Task: estimate the GGA-PBE result for cubic Li1 O4 Pt3 (Pm-3n).
Answer: cell volume 186.9 Å³, number of atoms in the cell 16 and volume per atom 11.68 Å³

Q: What does HSE06+D3 give for monoclinic F1 O1 Pb1 S1 Sb3 Se3 (C2/m)?
A: The conventional cell volume is 901.6 Å³, the number of formula units Z is 4 and the volume per atom is 22.54 Å³.

Q: What does r2SCAN+D3(BJ)-ATM give for rhombohedral C4 Cu1 Ga1 N1 P3 (R3m)?
A: The unit cell volume (hexagonal axes) is 759.5 Å³ and the number of formula units Z is 3.

Task: estimate the WC result for tetragonal Al1 Ga1 Sb2 (P-4m2).
Answer: volume of the conventional unit cell (4 atoms) 115.3 Å³ and volume per atom 28.81 Å³

Task: estimate the WC result for fluorite-type PtGa2 (Fm-3m).
Answer: unit cell volume (12 atoms) 208.2 Å³

Q: What does GGA-PBEsol give for orthorhombic Al3 Sc7 (Immm)?
A: The volume of the conventional unit cell is 418.2 Å³ and the number of formula units Z is 2.

Task: estimate the r²SCAN result for hexagonal C2 Se1 Te1 Ti4 (P-6m2).
Answer: unit cell volume (8 atoms) 114.0 Å³

Q: What does r2SCAN+rVV10 give for triclinic Ag1 Bi2 Te4 (P-1)?
A: The unit cell volume (Z = 8) is 1780 Å³ and the volume per atom is 31.79 Å³.

Task: estimate the SevenNet-l3i5 (machine-learned potential) result for MgCu2Ga (P4/mmm) (remark: doubtful: it relaxed to a cell whose proportions differ from the given one's by over 8%).
Answer: unit cell volume 56.95 Å³ and number of atoms in the cell 4

Q: What does r2SCAN+U give for bridgmanite (MgSiO3) (Pnma)?
A: The unit cell volume is 162.4 Å³ and the number of atoms in the cell is 20.

Q: What does r²SCAN give for orthorhombic Cu1 Hf1 Si4 Zr1 (Cmcm)?
A: The unit cell volume is 440.7 Å³ and the number of formula units Z is 4.

Q: What does GGA-PBEsol give for tetragonal Co1 Fe1 P2 Pd2 (P-4m2)?
A: The unit cell volume (6 atoms) is 73.45 Å³ and the volume per atom is 12.24 Å³.

Q: What does GGA-PBE give for rhombohedral In2 S1 Te1 (R-3m)?
A: The unit cell volume (hexagonal axes) is 323.1 Å³ and the number of atoms in the cell is 12.

Task: estimate the r²SCAN result for orthorhombic C1 Sb2 Y4 (Fmmm).
Answer: cell volume V 720.0 Å³ and number of atoms in the cell 28

Q: What does r²SCAN give for tetragonal Fe1 Ir2 Mo1 (I4/mmm)?
A: The volume of the unit cell is 112.2 Å³ and the number of formula units Z is 2.

Q: What does r²SCAN give for monoclinic Al1 Ga1 O3 (Cc)?
A: The conventional cell volume is 275.1 Å³ and the number of formula units Z is 4.

Q: What does r²SCAN give for monoclinic Sc3 Si1 Te2 (C2/m)?
A: The unit-cell volume (24 atoms) is 574.3 Å³.

Q: What does DFT-LDA give for rhombohedral N1 Pd1 Ti2 (R-3m)?
A: The volume of the conventional unit cell (hexagonal axes, 12 atoms) is 145.5 Å³.

Task: estimate the r²SCAN result for Ni2Pd2SnSi (P4mm).
Answer: volume of the conventional unit cell (6 atoms) 85.50 Å³

Task: estimate the r2SCAN+rVV10 result for monoclinic O3 Se1 Sr1 (P21/m).
Answer: unit cell volume (10 atoms) 149.8 Å³

Task: estimate the SevenNet-l3i5 (machine-learned potential) result for tetragonal Cu1 O3 Zn2 (I4/mmm).
Answer: conventional cell volume (Z = 2) 118.7 Å³ and volume per atom 9.890 Å³

Q: What does r²SCAN give for MgCoSnO4 (Imma)?
A: The unit cell volume is 322.3 Å³ and the number of formula units Z is 4.

Q: What does GGA-PBEsol give for rhombohedral C2 Ca1 K2 O6 (R-3m)?
A: The volume of the conventional unit cell (hexagonal axes) is 449.1 Å³ and the number of formula units Z is 3.

Task: estimate the r²SCAN result for CaCN2 (R-3m).
Answer: volume of the unit cell (hexagonal axes, 12 atoms) 173.8 Å³

Q: What does r²SCAN give for Y2ScAlO6 (P21/c)?
A: The conventional cell volume (20 atoms) is 224.2 Å³.

Task: estimate the vdW-DF-cx result for orthorhombic La2 Sc1 Ta1 (Pmm2).
Answer: unit cell volume (4 atoms) 102.6 Å³

Task: estimate the GGA-PBEsol result for tetragonal Ca2 O6 Sn1 Ti1 (I4/m).
Answer: cell volume (Z = 2) 236.1 Å³

Q: What does r2SCAN-L give for rhombohedral Pd3 S2 (R32)?
A: The unit-cell volume (hexagonal axes, 15 atoms) is 263.3 Å³ and the volume per atom is 17.55 Å³.

Q: What does vdW-DF-cx give for tetragonal Pd2 Si2 Y1 (I4/mmm)?
A: The volume of the conventional unit cell (10 atoms) is 169.3 Å³.

Task: estimate the r²SCAN result for cubic B6 Ba1 (Pm-3m).
Answer: unit cell volume 77.72 Å³ and number of formula units Z 1

Q: What does r²SCAN give for ThHfPd6 (P63/mmc)?
A: The conventional cell volume (16 atoms) is 274.4 Å³ and the volume per atom is 17.15 Å³.

Task: estimate the GGA-PBEsol result for rhombohedral Al4 Cu1 Ru1 (R-3m).
Answer: volume of the unit cell (hexagonal axes, 18 atoms) 291.9 Å³